Calculated properties

Formula; Method; Remark; Vibrational entropy at 300 K [k_B per atom]; Zero-point energy [meV/atom]
amorphous Fe45B27Co15Ta13; r2SCAN; a learned potential made the glass; 3.05; 51.5
amorphous Ge23Te48Se29; r²SCAN+rVV10; a learned potential made the glass; 5.46; 22.7
amorphous Hf67Y19Zr14 oxynitride with 47% N; r²SCAN+rVV10; a learned potential made the glass; 2.50; 66.0
amorphous La69Hf26Zr5 oxide; r²SCAN+rVV10; a learned potential made the glass; 2.97; 54.1